Within r²SCAN, orthorhombic Fe11WY [Imm2] is found to have a partial DOS of Y 4d states at EF per eV and Y atom of 0.44, a partial DOS of W 5d states at EF per eV and W atom of 1.18 and a partial DOS of Fe 3d states at EF per eV and Fe atom of 0.43.
Within r²SCAN, monoclinic Au5Cu2Zn2 [C2/m] is found to have a partial DOS of Cu 3d states at EF per eV and Cu atom of 0.10, a partial DOS of Au 5d states at EF per eV and Au atom of 0.071 and a partial DOS of Zn 3d states at EF per eV and Zn atom of 0.007.
TaVIr2 [P4/mmm] was studied in r²SCAN, where its partial DOS of Ta 5d states at EF per eV and Ta atom equals 0.46, its partial DOS of V 3d states at EF per eV and V atom equals 1.01 and its partial DOS of Ir 5d states at EF per eV and Ir atom equals 0.29.
orthorhombic Cu14PtZn [Amm2] was studied in r²SCAN, where its partial DOS of Pt 5d states at EF per eV and Pt atom equals 0.20, its partial DOS of Cu 3d states at EF per eV and Cu atom equals 0.090 and its partial DOS of Zn 3d states at EF per eV and Zn atom equals 0.008.
tetragonal Mn4TiV5 [P4/mmm] was studied in r²SCAN, where its partial DOS of Ti 3d states at EF per eV and Ti atom equals 0.76, its partial DOS of V 3d states at EF per eV and V atom equals 0.66 and its partial DOS of Mn 3d states at EF per eV and Mn atom equals 0.29.
Within r²SCAN, orthorhombic CoLa3 [Cmcm] is found to have a partial DOS of La 5d states at EF per eV and La atom of 1.08, a partial DOS of La 4f states at EF per eV and La atom of 0.12 and a partial DOS of Co 3d states at EF per eV and Co atom of 0.68.
orthorhombic LaSbSn [Cmcm] was studied in r2SCAN+rVV10, where its partial DOS of La 5d states at EF per eV and La atom equals 0.43, its partial DOS of La 4f states at EF per eV and La atom equals 0.11, its partial DOS of Sn 5s states at EF per eV and Sn atom equals 0.056, its partial DOS of Sn 5p states at EF per eV and Sn atom equals 0.38, its partial DOS of Sb 5s states at EF per eV and Sb atom equals 0.011 and its partial DOS of Sb 5p states at EF per eV and Sb atom equals 0.30.
orthorhombic CaGe2Pd5 [Immm] was studied in r²SCAN, where its partial DOS of Ca 3d states at EF per eV and Ca atom equals 0.29, its partial DOS of Pd 4d states at EF per eV and Pd atom equals 0.27, its partial DOS of Ge 4s states at EF per eV and Ge atom equals 0.044 and its partial DOS of Ge 4p states at EF per eV and Ge atom equals 0.50.
Within r2SCAN+rVV10, rhombohedral GeLa2S [R-3m] is found to have a partial DOS of La 5d states at EF per eV and La atom of 0.18, a partial DOS of La 4f states at EF per eV and La atom of 0.046, a partial DOS of Ge 4s states at EF per eV and Ge atom of 0.00, a partial DOS of Ge 4p states at EF per eV and Ge atom of 0.39 and a partial DOS of S 3p states at EF per eV and S atom of 0.050.
Within r²SCAN, orthorhombic MoNbTa14 [Cmmm] is found to have a partial DOS of Ta 5d states at EF per eV and Ta atom of 0.97, a partial DOS of Nb 4d states at EF per eV and Nb atom of 1.08 and a partial DOS of Mo 4d states at EF per eV and Mo atom of 0.65.
Within r²SCAN, orthorhombic N2OSc3 [Immm] is found to have a partial DOS of Sc 3d states at EF per eV and Sc atom of 0.36, a partial DOS of O 2p states at EF per eV and O atom of 0.038 and a partial DOS of N 2p states at EF per eV and N atom of 0.047.
hexagonal Mn12P7Yb2 [P-6] was studied in r²SCAN, where its partial DOS of Yb 5d states at EF per eV and Yb atom equals 0.35, its partial DOS of Yb 4f states at EF per eV and Yb atom equals 0.76, its partial DOS of Mn 3d states at EF per eV and Mn atom equals 0.60 and its partial DOS of P 3p states at EF per eV and P atom equals 0.11.
La4Rh4Ge3 [C2/c] was studied in r²SCAN, where its partial DOS of La 5d states at EF per eV and La atom equals 0.40, its partial DOS of La 4f states at EF per eV and La atom equals 0.062, its partial DOS of Rh 4d states at EF per eV and Rh atom equals 0.33, its partial DOS of Ge 4s states at EF per eV and Ge atom equals 0.020 and its partial DOS of Ge 4p states at EF per eV and Ge atom equals 0.33.
tetragonal Ag3Ge4Sr2Zn [P-4m2] was studied in r²SCAN, where its partial DOS of Sr 4d states at EF per eV and Sr atom equals 0.27, its partial DOS of Ag 4d states at EF per eV and Ag atom equals 0.094, its partial DOS of Zn 3d states at EF per eV and Zn atom equals 0.014, its partial DOS of Ge 4s states at EF per eV and Ge atom equals 0.048 and its partial DOS of Ge 4p states at EF per eV and Ge atom equals 0.53.
triclinic Am4Cr3MgO12 [P-1] was studied in r2SCAN+U, where its partial DOS of Cr 3d states at EF per eV and Cr atom equals 0.15, its partial DOS of Am 6d states at EF per eV and Am atom equals 0.029, its partial DOS of Am 5f states at EF per eV and Am atom equals 1.04 and its partial DOS of O 2p states at EF per eV and O atom equals 0.099.
hexagonal Nb6Sn6Sr [P6/mmm] was studied in r²SCAN, where its partial DOS of Sr 4d states at EF per eV and Sr atom equals 0.30, its partial DOS of Nb 4d states at EF per eV and Nb atom equals 0.67, its partial DOS of Sn 5s states at EF per eV and Sn atom equals 0.019 and its partial DOS of Sn 5p states at EF per eV and Sn atom equals 0.19.